Computed values

KTi₂BiTe (I4mm), double counting: fixed, bands: r2scan, kelvin: 600 | r2SCAN+DMFT at 600 K with a fixed double counting | magnetic-ion character at the poorer band edge in DMFT, set to 0 if gapless or if a wide band determines the gap 0.00 %
FeGe2 (I4/mcm) | PBEsol+DMFT at 600 K with a fixed double counting | magnetic-ion character at the poorer band edge in DMFT, set to 0 if gapless or if a wide band determines the gap 0.00 % | DMFT average long-lived local moment per Fe atom 0.93 Bohr magnetons
Mn₃NiSi₄ (P2₁), double counting: fixed, bands: r2scan, kelvin: 600 | r2SCAN+DMFT at 600 K with a fixed double counting | magnetic-ion character at the poorer band edge in DMFT, set to 0 if gapless or if a wide band determines the gap 0.00 %
Co₂Pd₃Zn₄ (I4/mmm), u: 6.6, double counting: fixed, bands: r2scan, kelvin: 600 | r2SCAN+DMFT at 600 K with U = 6.6 eV and a fixed double counting | magnetic-ion character at the poorer band edge in DMFT, set to 0 if gapless or if a wide band determines the gap 0.00 %
Sr₇Tc₈O₂₄ (Pm3̄m), double counting: following, bands: pbesol, kelvin: 600 | PBEsol+DMFT at 600 K | magnetic-ion character at the poorer band edge in DMFT, set to 0 if gapless or if a wide band determines the gap 0.00 %
MnGa₄ (Im3̄m) | r2SCAN+DMFT at 600 K with a fixed double counting | magnetic-ion character at the poorer band edge in DMFT, set to 0 if gapless or if a wide band determines the gap 0.00 %
Re₂MnB (Cmcm), double counting: fixed, kelvin: 600 | PBEsol+DMFT at 600 K with a fixed double counting | magnetic-ion character at the poorer band edge in DMFT, set to 0 if gapless or if a wide band determines the gap 0.00 %
TaCo₂Zn (Fm3̄m), double counting: fixed, bands: r2scan, kelvin: 600 | r2SCAN+DMFT at 600 K with a fixed double counting | magnetic-ion character at the poorer band edge in DMFT, set to 0 if gapless or if a wide band determines the gap 0.00 %
Fe₄AlGe (C2/m) | PBEsol+DMFT at 600 K with a fixed double counting | magnetic-ion character at the poorer band edge in DMFT, set to 0 if gapless or if a wide band determines the gap 0.00 % | DMFT average long-lived local moment per Fe atom 1.76 Bohr magnetons
Ba₃Ti₂VN₆ (P4/nmm), double counting: fixed, bands: pbesol, kelvin: 600 | PBEsol+DMFT at 600 K with a fixed double counting | magnetic-ion character at the poorer band edge in DMFT, set to 0 if gapless or if a wide band determines the gap 0.00 %
MnZnGe (P4/nmm) | PBEsol+DMFT at 600 K with a fixed double counting | magnetic-ion character at the poorer band edge in DMFT, set to 0 if gapless or if a wide band determines the gap 0.00 % | DMFT average long-lived local moment per Mn atom 2.59 Bohr magnetons
MnGa2 (P-1), double counting: fixed, bands: r2scan, kelvin: 600 | r2SCAN+DMFT at 600 K with a fixed double counting | magnetic-ion character at the poorer band edge in DMFT, set to 0 if gapless or if a wide band determines the gap 0.00 % | DMFT average long-lived local moment per Mn atom 2.43 Bohr magnetons
CsMgMnBi₂ (P4₂/mmc), double counting: fixed, kelvin: 600 | PBEsol+DMFT at 600 K with a fixed double counting | magnetic-ion character at the poorer band edge in DMFT, set to 0 if gapless or if a wide band determines the gap 0.00 %
Ni₂O(PO₄) (I4₁/amd) | PBEsol+DMFT at 600 K | magnetic-ion character at the poorer band edge in DMFT, set to 0 if gapless or if a wide band determines the gap 0.00 %
Y₂Fe₂GaGe₃ (Amm2), double counting: fixed, bands: r2scan, kelvin: 600 | r2SCAN+DMFT at 600 K with a fixed double counting | magnetic-ion character at the poorer band edge in DMFT, set to 0 if gapless or if a wide band determines the gap 0.00 %
D019 Mn₃Sn, double counting: fixed, kelvin: 600 | r2SCAN+DMFT at 600 K with a fixed double counting | magnetic-ion character at the poorer band edge in DMFT, set to 0 if gapless or if a wide band determines the gap 0.00 %
AcCoNi4 (P-6m2), double counting: fixed, bands: r2scan, kelvin: 600 | r2SCAN+DMFT at 600 K with a fixed double counting | magnetic-ion character at the poorer band edge in DMFT, set to 0 if gapless or if a wide band determines the gap 0.00 %
Fe₅Si₃ (Cmmm), double counting: fixed, bands: pbesol, kelvin: 600 | PBEsol+DMFT at 600 K with a fixed double counting | magnetic-ion character at the poorer band edge in DMFT, set to 0 if gapless or if a wide band determines the gap 0.00 %
In₃VO₆ (Ia3̄), double counting: following, bands: r2scan, kelvin: 600 | r2SCAN+DMFT at 600 K | magnetic-ion character at the poorer band edge in DMFT, set to 0 if gapless or if a wide band determines the gap 79 %
Hf₂Nb₂Fe₄Ge₃Si₄ (Cmm2) | PBEsol+DMFT at 600 K with a fixed double counting | magnetic-ion character at the poorer band edge in DMFT, set to 0 if gapless or if a wide band determines the gap 0.00 %
4H-SrMnO₃ (P6₃/mmc), double counting: following, bands: pbesol, kelvin: 600 | PBEsol+DMFT at 600 K with no U on the anions | magnetic-ion character at the poorer band edge in DMFT, set to 0 if gapless or if a wide band determines the gap 52 %
orthorhombic MnNiGe (Pnma), double counting: fixed, kelvin: 600 | r2SCAN+DMFT at 600 K with a fixed double counting | magnetic-ion character at the poorer band edge in DMFT, set to 0 if gapless or if a wide band determines the gap 0.00 %
Co₃Al₂B₂ (Cmmm) | r2SCAN+DMFT at 600 K with a fixed double counting | magnetic-ion character at the poorer band edge in DMFT, set to 0 if gapless or if a wide band determines the gap 0.00 % | DMFT average long-lived local moment per Co atom 0.16 Bohr magnetons
Cr₂Al (P3̄m1), double counting: fixed, kelvin: 600 | PBEsol+DMFT at 600 K with a fixed double counting | magnetic-ion character at the poorer band edge in DMFT, set to 0 if gapless or if a wide band determines the gap 0.00 %
Mn₃SnC (Pm3̄m) | r2SCAN+DMFT at 600 K with a fixed double counting | magnetic-ion character at the poorer band edge in DMFT, set to 0 if gapless or if a wide band determines the gap 0.00 % | DMFT average long-lived local moment per Mn atom 2.35 Bohr magnetons
Ni₅Si (Cmmm) | r2SCAN+DMFT at 600 K with a fixed double counting | magnetic-ion character at the poorer band edge in DMFT, set to 0 if gapless or if a wide band determines the gap 0.00 %
LaMnGa₃ (Pm3̄m), j: 0.82, double counting: fixed, bands: pbesol, kelvin: 600 | PBEsol+DMFT at 600 K with J = 0.82 eV and a fixed double counting | magnetic-ion character at the poorer band edge in DMFT, set to 0 if gapless or if a wide band determines the gap 0.00 %
TaMn₂Fe₆ (I4₁/amd), u: 5.0, double counting: fixed, bands: r2scan, kelvin: 600 | r2SCAN+DMFT at 600 K with U = 5 eV and a fixed double counting | magnetic-ion character at the poorer band edge in DMFT, set to 0 if gapless or if a wide band determines the gap 0.00 %
TiNb₂C₃ (Immm) | r2SCAN+DMFT at 600 K with a fixed double counting | magnetic-ion character at the poorer band edge in DMFT, set to 0 if gapless or if a wide band determines the gap 0.00 %
VCr₃ (Fm3̄m), double counting: fixed, bands: r2scan, kelvin: 600 | r2SCAN+DMFT at 600 K with a fixed double counting | magnetic-ion character at the poorer band edge in DMFT, set to 0 if gapless or if a wide band determines the gap 0.00 %
Co₄Pd₁₂S₇ (I4̄3m), j: 0.6, double counting: fixed, bands: pbesol, kelvin: 600 | PBEsol+DMFT at 600 K with J = 0.6 eV and a fixed double counting | magnetic-ion character at the poorer band edge in DMFT, set to 0 if gapless or if a wide band determines the gap 0.00 %
V₃MoO₆ (R3), double counting: fixed, bands: r2scan, kelvin: 600 | r2SCAN+DMFT at 600 K with a fixed double counting | magnetic-ion character at the poorer band edge in DMFT, set to 0 if gapless or if a wide band determines the gap 0.00 %